HgZn4Te5 in I-4m2, at 6 GPa
functional: HSE06
lowest optical phonon at the zone centre (negative if imaginary): 18.45 cm⁻¹

La5AuGe3 in P-62m
functional: r2SCAN
net spin moment (with spin-orbit coupling): 1.61 μB per formula unit

Cd4TeSe3 in P-43m, neutral Cd vacancy, Cd-rich
functional: r²SCAN+rVV10
formation energy: 3.28 eV

As$_2$BaNa$_3$PSr$_2$ in Amm2
functional: r²SCAN+rVV10
electron density of states mass: 0.63 m_e
effective density of conduction states at 300 K: 1.3e+19 per cm³
distance to the next conduction band: 0.03 eV
hole mass: 0.43 m_e
hole density of states mass: 0.67 m_e
effective density of valence states at 300 K: 1.4e+19 per cm³

CoAuIn4 in P4/mmm
functional: HSE06
remark: without LO-TO splitting
highest zone-center phonon frequency: 196 cm-1

MgAu2F8 in P21/c, at 300 K
functional: r2SCAN
median free path (heat carriers): 14 nm
median speed (heat carriers): 1.5 km/s
median lifetime (heat carriers): 8.4 ps

D03 Fe$_3$Ga
functional: HSE06
lowest optical phonon at the zone centre (negative if imaginary): 150.0 cm⁻¹

B2SeS2 in I41md, at 600 K
functional: r2SCAN
frequency below which heat is carried (50%): 63 cm-1
frequency below which heat is carried (90%): 263 cm-1

AsBiGa$_2$ in I$\bar{4}$2d
functional: r²SCAN+rVV10
mean Bader charge (Ga): 0.52 e
mean Bader charge (Bi): -0.31 e
mean Bader charge (As): -0.72 e

Ag2Hf(PO4)2 in P-3
functional: r2SCAN
shear modulus: 18.1 GPa
Young's modulus: 50.2 GPa
Poisson ratio: 0.39
density: 5.27 g/cm³
hydrostatic bulk modulus: 69.7 GPa
universal anisotropy index: 3.8

CuNiTe$_4$ in C2/m
functional: r2SCAN
resistivity times mean free path along worst axis: 24.3 ×10⁻¹⁶ Ω m²

C$_{14}$H$_{20}$MnN$_2$O$_{10}$ in P$\bar{1}$
functional: r²SCAN+rVV10 shifted to the HSE06 gap
refractive index at long wavelengths: 1.68
electronic permittivity: 2.81
refractive index at 589 nm: 1.70
birefringence at long wavelengths: 0.338
birefringence at 589 nm: 0.374
Abbe number: 33

Cs$_3$PuS$_8$Y$_3$ in R$\bar{3}$m
functional: r²SCAN+rVV10
formation energy: -2.10 eV/atom

Sc2WC3 in C2/m
functional: Meep, on r²SCAN
contrast of the mask's dense lines: 96.1 %
mask's difference in best focus between two pitches: 5.8 nm

Er$_3$PuRb$_3$S$_8$ in R$\bar{3}$m
functional: r²SCAN+rVV10
site moments without 4f moments (Pu): 4.00 μB

K$_3$Se$_8$Y$_3$Zr in R$\bar{3}$m
functional: r²SCAN+rVV10
field gradient Vzz (K): -1.59 ×10²¹ V/m²
field gradient's asymmetry (K): 0.24
quadrupole coupling size (K): 2.32 MHz
highest NQR line (K): 1.17 MHz
field gradient Vzz (Y): 1.45 ×10²¹ V/m²
field gradient's asymmetry (Y): 0.37

Co$_3$F$_5$O in Amm2
functional: r²SCAN+U
other spins edge below the valence band top: 0.17 eV
other spins edge above the conduction band bottom: 2.19 eV

CoMn$_2$Po$_3$ in I$\bar{4}$m2
functional: r2SCAN
largest atomic moment: 4.41 μB
magnetisation: 0.00 T
lead of parallel spins over the best other order: -110.9 meV per magnetic atom

C$_2$NTa$_3$ in P6$_3$/mmc
functional: r2SCAN
formation energy: -0.89 eV/atom

C14 Laves phase Cr$_2$Ti
functional: r2SCAN
shear modulus: 74.0 GPa
Young's modulus: 199 GPa
Poisson ratio: 0.34
density: 6.35 g/cm³
hydrostatic bulk modulus: 212 GPa
universal anisotropy index: 0.22
lab value: bulk modulus 159 GPa (C14)

BiInSe$_2$ in R$\bar{3}$m
functional: PBEsol
formation energy: -0.38 eV/atom

Ga$_2$GeS$_{24}$V$_{12}$ in Imm2
functional: r2SCAN
bulk over shear modulus: 1.48
longitudinal sound speed: 5.97 km/s
transverse sound speed: 3.56 km/s
mean sound speed: 3.94 km/s
Debye temperature: 450 K
minimum lattice thermal conductivity: 1.1 W/(m K)

K$_3$SiTe$_3$ in C2/m, holes
functional: r²SCAN + SOC
Seebeck coefficient at 300 K (doping 1e+18 per cm³): 504 μV/K
Seebeck coefficient at 300 K (doping 1e+19 per cm³): 309 μV/K
Seebeck coefficient at 300 K (doping 1e+20 per cm³): 136 μV/K
Seebeck coefficient at 300 K (doping 1e+21 per cm³): 38 μV/K

Al$_{17}$Ga$_3$Mo$_4$ in R32
functional: r2SCAN
formation energy: -0.23 eV/atom

AgCo$_6$Y$_{12}$ in Im$\bar{3}$
functional: r2SCAN
volume: 24.0 Å³/atom

Cu5FeS4 in Pm
functional: r2SCAN
states at the Fermi level per eV per atom of its element (Cu 3d): 0.024
states at the Fermi level per eV per atom of its element (Fe 3d): 0.57
states at the Fermi level per eV per atom of its element (S 3p): 0.033

F$_6$MgTl$_2$Zn in Fm$\bar{3}$m
functional: HSE06
calculated band gap: 5.16 eV

GeSbZr$_2$ in R$\bar{3}$m
functional: r2SCAN
electrons per atom (filled shells, Zr 4d): 3.0
band centre from the Fermi level (filled shells, Zr 4d): -2.62 eV
electrons per atom (filled shells, Ge 4s): 1.4
band centre from the Fermi level (filled shells, Ge 4s): -8.95 eV
electrons per atom (filled shells, Ge 4p): 3.1
band centre from the Fermi level (filled shells, Ge 4p): -2.78 eV

BiLa$_3$O$_7$ in Cmcm
functional: r2SCAN
highest phonon frequency: 649 cm-1
mean phonon frequency: 277 cm-1
Debye temperature of the mean phonon frequency: 532 K
widest phonon gap: 23 cm-1
zero point energy: 51.6 meV/atom
isochoric specific heat at 298 K: 0.312 J/(g K)

LaS$_3$Yb in Pnma, temp. 600 K
functional: r2SCAN
median free path (heat carriers): 8.3 nm
median speed (heat carriers): 1.8 km/s
median lifetime (heat carriers): 3.4 ps

MnNa$_2$O$_8$S$_2$ in C2/c
functional: r²SCAN+U with the gap of HSE06, with independent particles
film's extinction coefficient k at 193 nm: 0.01
film's refractive index n at 193 nm: 1.77

Al$_2$BaSr in Amm2
functional: r2SCAN
states at the Fermi level: 0.97 per eV per atom